Computed values

compound  space group  system  functional  remark  result
Ag3In  I4/mmm  -1.6% uniaxial strain along [001]  BLYP  -  density of states N(E) averaged over approximately E_F ± 0.2 eV 0.314 states/eV per atom; mean carrier speed at the Fermi energy 12.08 10⁵ m/s; energy relative to the unstrained structure 0.486 meV atom⁻¹; stress along the uniaxial loading direction (positive for tension) -0.360 GPa
ZrNiBi  Pmma, No. 51  -  r²SCAN+rVV10  elastically unstable  density ρ 8.99 g cm⁻³
ZrTi2Ni9  R-3m, No. 166  -  r²SCAN with spin–orbit coupling  The undoped crystal's own electrons and holes change the coefficient by 10 μV/K or more up to 10²¹ per cm³ at 300 K, up to 10²¹ at 600 K and up to 10²¹ at 900 K, and the second set's often at heavier doping and lower temperature too. Those values, of which some even have their sign reversed, hang on the overlap, and on giving electrons and holes the same relaxation time. HSE06 gives these bands no gap  ratio of a-axis electrical conductivity to relaxation time at 300 K without doping 71 ×10¹⁸ per Ω m s; ratio of a-axis electrical conductivity to relaxation time at 600 K without doping 74 ×10¹⁸ per Ω m s; ratio of a-axis electrical conductivity to relaxation time at 900 K without doping 79 ×10¹⁸ per Ω m s; relaxation-time-normalized electrical conductivity of the undoped crystal parallel to the c axis at 300 K 100 ×10¹⁸ per Ω m s; relaxation-time-normalized electrical conductivity of the undoped crystal parallel to the c axis at 600 K 99 ×10¹⁸ per Ω m s; relaxation-time-normalized electrical conductivity of the undoped crystal parallel to the c axis at 900 K 100 ×10¹⁸ per Ω m s
TiH2I3  P6_3/mmc, No. 194  -  r²SCAN+U+rVV10  -  Bader volume averaged over Ti sites 11.2 Å3; Bader volume averaged over H sites 11.7 Å3; Bader volume averaged over I sites 49.4 Å3